{"formula": "ZrVMn4", "sg": "R3m", "xc": "DFT (r2SCAN)", "volume of the unit cell (hexagonal axes, Z = 3) [Å³]": 274.9, "volume per atom [Å³]": 15.27}